{"compound": "ZrRh2Zn", "space_group": "Fm-3m", "method": "DFT (r2SCAN)", "distance to the convex hull [meV/atom]": 0.0, "cohesion energy [eV/atom]": 5.36, "N(E_F) [per eV per atom]": 0.18, "bare electronic specific heat coefficient γ [mJ/(mol K²)]": 1.72, "calculated density [g cm⁻³]": 9.82}
{"compound": "schafarzikite-type ZnSb₂O₄", "method": "DFT (r2SCAN)", "constant-volume heat capacity at 50 K [J/(mol K)]": 35.0, "constant-volume heat capacity at 100 K [J/(mol K)]": 72.8, "constant-volume heat capacity at 200 K [J/(mol K)]": 117.6, "constant-volume heat capacity at 298 K [J/(mol K)]": 140.7, "constant-volume heat capacity at 600 K [J/(mol K)]": 164.5, "constant-volume heat capacity at 1000 K [J/(mol K)]": 170.8}
{"compound": "Ga₄CaSr₂", "space_group": "Immm, #71", "method": "DFT (r2SCAN)", "distance to the convex hull [meV/atom]": 34, "cohesion energy [eV/atom]": 2.95, "N(E_F) [per eV per atom]": 0.55, "bare electronic specific heat coefficient γ [mJ/(mol K²)]": 9.10, "calculated density [g cm⁻³]": 4.24}
{"compound": "AgCa₃", "space_group": "Pnma, #62", "method": "DFT (r2SCAN)", "distance to the convex hull [meV/atom]": 0.0, "cohesion energy [eV/atom]": 2.46, "N(E_F) [per eV per atom]": 0.91, "bare electronic specific heat coefficient γ [mJ/(mol K²)]": 8.56, "calculated density [g cm⁻³]": 2.75}